La3As4 (C2/m, #12) / r²SCAN+rVV10 / cell volume V: 3979 Å³ / number of atoms in the cell: 140 / volume per atom: 28.42 Å³
MnFe2Pt4Pd5 (Pmmm, #47) / SevenNet-l3i5 (machine-learned potential) / cell volume V: 178.9 Å³ / number of formula units Z: 1 / volume per atom: 14.91 Å³
Fe (iron) (P4_132, #213) / MEAM (force field) / cell volume V: 240.0 Å³ / number of atoms in the cell: 20 / volume per atom: 12.00 Å³
Al3Cu2Ni (Imma, #74) / EAM (force field) / cell volume V: 397.4 Å³ / number of formula units Z: 4 / volume per atom: 16.56 Å³
BaRu2P2 (I4/mmm, #139) / MACE-MPA-0 (machine-learned potential) / cell volume V: 203.3 Å³ / number of formula units Z: 2 / volume per atom: 20.33 Å³
RbNiPF6 (P3, #143) / PBEsol0 / cell volume V (9 atoms): 152.8 Å³ / volume per atom: 16.97 Å³
vacancy-ordered double perovskite Cs2PtCl6 (Fm-3m) / DFT (r2SCAN) / cell volume V: 1105 Å³ / number of atoms in the cell: 36
Fe6BGe2 (P-62m, #189) / MACE-MPA-0 (machine-learned potential) / cell volume V: 100.8 Å³ / number of formula units Z: 1